Simulation summary

We ran SevenNet-0+D3(BJ) (machine-learned potential) on the zinc thallium gallium oxide ZnTlGaO4 (R3m) and found that its formation energy is -1.39 eV/atom. We ran r2SCAN on intermetallic LuPt2Sn (P6_3/mmc) and found that its formation energy is -1.06 eV/atom. When the lutetium oxide Lu2O3 (Pbcn) is calculated with r2SCAN, the formation energy is -3.80 eV/atom. Experimentally, Lu2O3 (body-centred cubic, Ia-3) has a formation enthalpy of -448.9 kcal/mol (298.15 K). When the actinium ruthenium silicide AcRu2Si2 (I4/mmm) is calculated with r2SCAN, the formation energy is -0.89 eV/atom.